Calculations on Al2B3P4As in R3m with SOGGA yield a unit-cell volume (hexagonal axes) of 455.1 Å³ and a number of formula units Z of 3.
Calculations on TaVO$_4$ in P2/m, #10 with GGA-PBE (remark: not the ground state) yield a unit-cell volume (6 atoms) of 67.62 Å³.
Calculations on AgW3O9F in Cc with r²SCAN yield a unit-cell volume of 751.5 Å³, a number of atoms in the cell of 56 and a volume per atom of 13.42 Å³.
Calculations on chalcopyrite zinc silicon arsenide with PBE0 yield a unit-cell volume (Z = 4) of 345.8 Å³ and a volume per atom of 21.61 Å³.
With SevenNet-l3i5+D3(BJ) (machine-learned potential), we obtain for germanium diselenide in C222$_1$, #20 a unit-cell volume (24 atoms) of 692.6 Å³ and a volume per atom of 28.86 Å³.
With GGA-PBE, we obtain for In2O3 in P6/mmm a unit-cell volume of 84.38 Å³ and a number of atoms in the cell of 5.
Calculations on Pd3Ag2S in P4132 with GGA-PBEsol yield a unit-cell volume of 372.6 Å³ and a number of formula units Z of 4.
With MACE-MPA-0 (machine-learned potential), we obtain for Zr$_2$Ni$_2$In in P4/mbm, #127 a unit-cell volume (10 atoms) of 174.9 Å³.
Calculations on Ba2HfPbO6 in P4/mmm with vdW-DF-cx yield a unit-cell volume of 152.3 Å³ and a number of atoms in the cell of 10.
Calculations on ZrIr$_3$Si$_3$Ge in Pm, #6 with GGA-PBE yield a unit-cell volume of 127.7 Å³ and a number of formula units Z of 1.
Calculations on ordered Sn$_{0.6}$Si$_{0.4}$ in R$\bar{3}$m, #166 with r²SCAN yield a unit-cell volume (hexagonal axes) of 862.0 Å³ and a number of atoms in the cell of 30.
With GFN1-xTB (tight binding), we obtain for B$_7$NP$_3$As$_3$ in R3m, #160 a unit-cell volume (hexagonal axes) of 489.4 Å³ and a number of formula units Z of 3.
Calculations on Sc$_2$AuCu in Fm$\bar{3}$m, #225 with AM05 yield a unit-cell volume of 285.9 Å³ and a number of formula units Z of 4.
With r²SCAN, we obtain for TiTaVO7 in P213 a unit-cell volume of 674.4 Å³ and a number of atoms in the cell of 40.
With r2SCANh, we obtain for magnesium hafnate in R$\bar{3}$, #148 a unit-cell volume (hexagonal axes) of 342.0 Å³ and a number of formula units Z of 6.
Calculations on SrAg$_2$Y in Fm$\bar{3}$m, #225 with rMS-RPBEl yield a unit-cell volume of 429.2 Å³ and a number of formula units Z of 4.
With rev-vdW-DF2, we obtain for MnIrBr6 in C2/c a unit-cell volume (Z = 4) of 857.2 Å³.
With r²SCAN, we obtain for PbTi$_{12}$Ge$_{11}$O$_{48}$ in Cmmm, #65 a unit-cell volume (144 atoms) of 1459 Å³.
Calculations on BaAg$_2$Bi$_4$ in Cmmm, #65 with r2SCAN+D3(BJ) yield a unit-cell volume of 420.6 Å³, a number of atoms in the cell of 14 and a volume per atom of 30.04 Å³.
Calculations on V$_2$WO$_8$ in P2, #3 with r²SCAN yield a unit-cell volume of 141.3 Å³ and a number of atoms in the cell of 11.
Calculations on CaCuP in P63/mmc with PET-MAD-S 1.6 (machine-learned potential) yield a unit-cell volume (6 atoms) of 109.7 Å³.
With GGA-PBE, we obtain for RuZr2N3 in P-3m1 a unit-cell volume of 67.23 Å³, a number of atoms in the cell of 6 and a volume per atom of 11.20 Å³.
With r2SCANh, we obtain for Ti$_2$ON$_2$ in C2/m, #12 a unit-cell volume (20 atoms) of 216.4 Å³.
Calculations on Hf$_2$Pd$_2$Sn in P4/mbm, #127 with r²SCAN yield a unit-cell volume of 189.4 Å³, a number of atoms in the cell of 10 and a volume per atom of 18.94 Å³.